Simulation summary

La4Co3MnO12 (space group P-1), at 600 K by r2SCAN+U => κ_L ∥ a (within one 100 nm grain) 2.2 W/(m K), b-axis lattice thermal conductivity of a single 100 nm grain 2.1 W/(m K), lattice thermal conductivity along the c axis within a single 100 nm grain 1.8 W/(m K)
Ba2CaIn2As4 (space group C2/m), at 300 K by r2SCAN+rVV10 => κ_L ∥ a (within one 100 nm grain) 0.92 W/(m K), b-axis lattice thermal conductivity of a single 100 nm grain 1.6 W/(m K), lattice thermal conductivity along the c axis within a single 100 nm grain 0.89 W/(m K)
La2CrO2Se2 (space group No. 2), at 300 K by DFT-r2SCAN => κ_L ∥ a (within one 100 nm grain) 3.0 W/(m K), b-axis lattice thermal conductivity of a single 100 nm grain 3.1 W/(m K), lattice thermal conductivity along the c axis within a single 100 nm grain 1.9 W/(m K)
BiCuO3 (space group No. 14), at 300 K by DFT-r2SCAN => κ_L ∥ a (within one 100 nm grain) 2.4 W/(m K), b-axis lattice thermal conductivity of a single 100 nm grain 3.2 W/(m K), lattice thermal conductivity along the c axis within a single 100 nm grain 1.2 W/(m K)